DFT results

Q: What does r²SCAN + SOC give for valence-band holes in Rb2AgAsS4 (P-1, #2)?
A: The Seebeck coefficient at 900 K (doping 1e+18 per cm³) is 790 μV/K, the Seebeck coefficient at 900 K (doping 1e+19 per cm³) is 592 μV/K, the Seebeck coefficient at 900 K (doping 1e+20 per cm³) is 394 μV/K and the Seebeck coefficient at 900 K (doping 1e+21 per cm³) is 199 μV/K.